First-principles data

orthorhombic Ta<sub>2</sub>V<sub>3</sub>Ge in Cmcm, #63; r2SCAN; shear modulus: 82 GPa; Young modulus: 217 GPa
monoclinic Y<sub>2</sub>Ru<sub>2</sub>Ge<sub>2</sub>C in C2/m, #12; r2SCAN; shear modulus: 64.5 GPa; Young modulus: 165 GPa; Poisson's ratio σ: 0.28; crystal density: 7.30 g/cc; bulk modulus B: 126 GPa; universal elastic anisotropy (A<sub>U</sub>): 0.55
orthorhombic YbNiAl<sub>2</sub> in Cmcm, #63; r2SCAN; shear modulus: 50.9 GPa; Young modulus: 126 GPa; Poisson's ratio σ: 0.23; crystal density: 6.75 g/cc; bulk modulus B: 75.6 GPa; universal elastic anisotropy (A<sub>U</sub>): 0.77
monoclinic Sr<sub>2</sub>PtGe<sub>2</sub> in C2/m, #12; r2SCAN; shear modulus: 30.1 GPa; Young modulus: 76.5 GPa; Poisson's ratio σ: 0.27; crystal density: 6.63 g/cc; bulk modulus B: 53.5 GPa; universal elastic anisotropy (A<sub>U</sub>): 0.43
hexagonal V<sub>4</sub>InC<sub>2</sub>S in P-6m2, #187; r2SCAN; shear modulus: 114 GPa; Young modulus: 282 GPa; Poisson's ratio σ: 0.24; crystal density: 6.37 g/cc; bulk modulus B: 178 GPa
orthorhombic SiS<sub>2</sub> in I2<sub>1</sub>2<sub>1</sub>2<sub>1</sub>, #24; r2SCAN; shear modulus: 22.4 GPa; Young modulus: 55.6 GPa; Poisson's ratio σ: 0.24; crystal density: 2.37 g/cc; bulk modulus B: 30.8 GPa; universal elastic anisotropy (A<sub>U</sub>): 4.0 [experiment: SiS2 (Ibam): density = 2020 kg/m³ (298 K)]
monoclinic BaMg<sub>2</sub>Zn<sub>2</sub> in C2/m, #12; r2SCAN; shear modulus: 14.7 GPa; Young modulus: 37.5 GPa; Poisson's ratio σ: 0.28; crystal density: 3.85 g/cc; bulk modulus B: 27.3 GPa; universal elastic anisotropy (A<sub>U</sub>): 1.8
BaCu(SeO3)2 in Pmn21; r2SCAN; shear modulus: 22.5 GPa; Young modulus: 57.7 GPa; Poisson's ratio σ: 0.28; crystal density: 4.77 g/cc; bulk modulus B: 43.0 GPa; universal elastic anisotropy (A<sub>U</sub>): 0.39
SrMg4Au5 in P4/mmm; r2SCAN; shear modulus: 28.1 GPa; Young modulus: 75.4 GPa; Poisson's ratio σ: 0.34; crystal density: 10.1 g/cc; bulk modulus B: 77.9 GPa; universal elastic anisotropy (A<sub>U</sub>): 1.5
Cs2Hg3I8·H2O in Cm; r2SCAN+rVV10; shear modulus: 5.6 GPa; Young modulus: 14.7 GPa; Poisson's ratio σ: 0.30; crystal density: 5.41 g/cc; bulk modulus B: 12.4 GPa; universal elastic anisotropy (A<sub>U</sub>): 0.91
orthorhombic BaPd<sub>2</sub>Ga<sub>5</sub> in Immm, #71; r2SCAN; shear modulus: 37.2 GPa; Young modulus: 94.3 GPa; Poisson's ratio σ: 0.27; crystal density: 7.34 g/cc; bulk modulus B: 66.8 GPa; universal elastic anisotropy (A<sub>U</sub>): 0.18
rhombohedral Sc<sub>4</sub>Rh<sub>2</sub>Cu in R-3m, #166; r2SCAN; shear modulus: 35.3 GPa; Young modulus: 95.4 GPa; Poisson's ratio σ: 0.35; crystal density: 5.71 g/cc; bulk modulus B: 106 GPa; universal elastic anisotropy (A<sub>U</sub>): 0.83
ScCoSi2 in Pnma; r2SCAN; shear modulus: 103 GPa; Young modulus: 251 GPa; Poisson's ratio σ: 0.22; crystal density: 4.81 g/cc; bulk modulus B: 149 GPa; universal elastic anisotropy (A<sub>U</sub>): 0.17
tetragonal NiIr in I4<sub>1</sub>/amd, #141; r2SCAN; shear modulus: 144 GPa; Young modulus: 370 GPa
orthorhombic Ca<sub>2</sub>Ir<sub>2</sub>B in Immm, #71; r2SCAN; shear modulus: 27.9 GPa; Young modulus: 75.5 GPa; Poisson's ratio σ: 0.35; crystal density: 8.83 g/cc; bulk modulus B: 85.6 GPa; universal elastic anisotropy (A<sub>U</sub>): 9.3
monoclinic Ba<sub>2</sub>Ga<sub>3</sub>Bi<sub>2</sub> in C2/m, #12; r2SCAN+rVV10; shear modulus: 16.9 GPa; Young modulus: 43.4 GPa; Poisson's ratio σ: 0.29; crystal density: 6.88 g/cc; bulk modulus B: 33.8 GPa; universal elastic anisotropy (A<sub>U</sub>): 1.4
Heusler UAu<sub>2</sub>In; r2SCAN; shear modulus: 23.7 GPa; Young modulus: 65.9 GPa; Poisson's ratio σ: 0.39; crystal density: 14.1 g/cc; bulk modulus B: 102 GPa; universal elastic anisotropy (A<sub>U</sub>): 0.10
orthorhombic Mn<sub>5</sub>Ru<sub>6</sub>Ga in Cmmm, #65; r2SCAN; shear modulus: 114 GPa; Young modulus: 289 GPa; Poisson's ratio σ: 0.27; crystal density: 9.82 g/cc; bulk modulus B: 207 GPa; universal elastic anisotropy (A<sub>U</sub>): 0.66
Ir4CuB3 in Pmmm; r2SCAN; shear modulus: 107 GPa; Young modulus: 286 GPa; Poisson's ratio σ: 0.33; crystal density: 15.9 g/cc; bulk modulus B: 278 GPa; universal elastic anisotropy (A<sub>U</sub>): 0.71
BaNi2N2 in I4/mcm; r2SCAN; shear modulus: 37 GPa; Young modulus: 99 GPa
cubic TmP in Fm-3m, #225; r2SCAN; shear modulus: 71 GPa; Young modulus: 170 GPa
tetragonal TiSiO<sub>4</sub> in I4<sub>1</sub>/amd, #141, non-spin-polarized; r2SCAN; shear modulus: 109 GPa; Young modulus: 284 GPa
rhombohedral Sc<sub>4</sub>PtAg<sub>2</sub>In in R-3m, #166; r2SCAN; shear modulus: 35.7 GPa; Young modulus: 95.4 GPa; Poisson's ratio σ: 0.33; crystal density: 7.36 g/cc; bulk modulus B: 96.2 GPa; universal elastic anisotropy (A<sub>U</sub>): 0.77
orthorhombic Ca<sub>6</sub>PdAu<sub>5</sub> in Cmmm, #65; r2SCAN; shear modulus: 22.8 GPa; Young modulus: 60.2 GPa; Poisson's ratio σ: 0.32; crystal density: 7.98 g/cc; bulk modulus B: 56.5 GPa; universal elastic anisotropy (A<sub>U</sub>): 0.09
hexagonal WMo<sub>3</sub>Te<sub>2</sub>Se<sub>6</sub> in P-6m2, #187; r2SCAN+rVV10; shear modulus: 34.5 GPa; Young modulus: 83.5 GPa; Poisson's ratio σ: 0.21; crystal density: 7.62 g/cc; bulk modulus B: 37.7 GPa; universal elastic anisotropy (A<sub>U</sub>): 3.5
orthorhombic Fe<sub>3</sub>NiIr<sub>2</sub> in Cmmm, #65; r2SCAN; shear modulus: 109 GPa; Young modulus: 281 GPa; Poisson's ratio σ: 0.29; crystal density: 13.3 g/cc; bulk modulus B: 226 GPa; universal elastic anisotropy (A<sub>U</sub>): 1.4
rhombohedral Zn<sub>4</sub>InAs<sub>3</sub> in R-3m, #166; r2SCAN; shear modulus: 22.8 GPa; Young modulus: 58.2 GPa; Poisson's ratio σ: 0.28; crystal density: 5.87 g/cc; bulk modulus B: 40.6 GPa; universal elastic anisotropy (A<sub>U</sub>): 1.3
tetragonal Ba<sub>2</sub>HfO<sub>2</sub>S<sub>2</sub> in I4/mmm, #139; r2SCAN; shear modulus: 48.9 GPa; Young modulus: 122 GPa; Poisson's ratio σ: 0.25; crystal density: 6.20 g/cc; bulk modulus B: 75.4 GPa; universal elastic anisotropy (A<sub>U</sub>): 1.4
monoclinic Cs<sub>2</sub>BiCu<sub>3</sub>F<sub>11</sub> in Cm, #8; r2SCAN+U; shear modulus: 15 GPa; Young modulus: 40 GPa
orthorhombic Ga<sub>2</sub>S<sub>3</sub> in Imm2, #44; r2SCAN+rVV10; shear modulus: 26 GPa; Young modulus: 65 GPa
monoclinic Cr<sub>3</sub>Te<sub>4</sub>; r2SCAN; shear modulus: 29 GPa; Young modulus: 73 GPa
orthorhombic LaCo<sub>2</sub>AsN in Cmcm, #63; r2SCAN; shear modulus: 75.7 GPa; Young modulus: 192 GPa; Poisson's ratio σ: 0.27; crystal density: 7.85 g/cc; bulk modulus B: 138 GPa; universal elastic anisotropy (A<sub>U</sub>): 0.31